{"formula": "TlCaTiCl6", "sg": "C2/c, #15", "xc": "r2SCAN+U+rVV10", "effective mass of electrons at an angle of 6° to [101] [m_0]": 4.0, "effective mass of electrons at an angle of 30° to [10−1] [m_0]": 8.1, "conduction-band effective mass along b [m_0]": 11}
{"formula": "Th3P4-type Ce3S4", "xc": "r2SCAN meta-GGA", "magnetic moment [μ_B/atom]": 0.57}
{"formula": "TlP5", "sg": "Pmc21, #26", "case": "negative charge carriers (e⁻)", "xc": "r2SCAN+SOC", "absolute Seebeck coefficient S(T = 300 K) at doping level N = 1e+18 cm⁻³ [μV/K]": -534, "absolute Seebeck coefficient S(T = 300 K) at doping level N = 1e+19 cm⁻³ [μV/K]": -340, "absolute Seebeck coefficient S(T = 300 K) at doping level N = 1e+20 cm⁻³ [μV/K]": -168, "absolute Seebeck coefficient S(T = 300 K) at doping level N = 1e+21 cm⁻³ [μV/K]": -52}
{"formula": "Ta3W(011) surface", "sg": "Immm, #71", "case": "outermost layer a half-occupied layer of Ta, subsurface Ta and W", "xc": "r2SCAN meta-GGA", "outward shift δz of outer Ta atoms with respect to mid-slab [Å]": -0.27}
{"formula": "HfCuSi(114) surface", "sg": "I4/mmm, #139", "xc": "r2SCAN meta-GGA", "surface energy per unit area [J m-2]": 2.19}
{"formula": "Zr3Ti2Au3", "sg": "P63/mcm, #193", "xc": "r2SCAN meta-GGA", "principal component of the electric field gradient at the zirconium site [×10²¹ V/m²]": -5.17, "asymmetry parameter of the electric field gradient at Zr": 0.53, "absolute value of eQV_zz/h at the zirconium nucleus [MHz]": 22.0, "highest zero-field quadrupole resonance frequency of the Zr nuclei [MHz]": 6.28, "principal component of the electric field gradient at the titanium site [×10²¹ V/m²]": 2.10, "asymmetry parameter of the electric field gradient at Ti": 0.00}
{"formula": "C6H8ClCuN2", "sg": "C2/c, #15", "xc": "r2SCAN+rVV10", "B/G ratio": 2.57, "longitudinal wave speed cL [km/s]": 3.78, "transverse wave speed cT [km/s]": 1.91, "Debye velocity [km/s]": 2.15, "Debye temperature θD [K]": 297, "minimum phonon thermal conductivity [W m⁻¹ K⁻¹]": 0.92}
{"formula": "Sr2ZnN2", "sg": "I4/mmm, #139", "xc": "r2SCAN meta-GGA", "axial strain εa (%) at a volume strain of 1%": 0.39, "axial strain εc (%) at a volume strain of 1%": 0.22}
{"formula": "Al8Si15As9", "sg": "P3m1", "xc": "r2SCAN meta-GGA", "mean atomic volume [Å3/atom]": 21.7}
{"formula": "Ba2Ir2In", "sg": "Immm, #71", "xc": "r2SCAN meta-GGA", "average Ba Bader charge [e]": 1.16, "average Ir Bader charge [e]": -1.22, "average In Bader charge [e]": 0.12}
{"formula": "Cs2WOF5", "sg": "I4mm, #107", "xc": "r2SCAN+U", "principal component of the electric field gradient at the oxygen site [×10²¹ V/m²]": -5.43, "asymmetry parameter of the electric field gradient at O": 0.00, "absolute value of eQV_zz/h at the oxygen nucleus [MHz]": 3.36, "highest zero-field quadrupole resonance frequency of the O nuclei [MHz]": 1.01}
{"formula": "Li2BeS2", "sg": "Ibam", "xc": "mBEEF", "electron effective mass m* [m_0]": 0.88}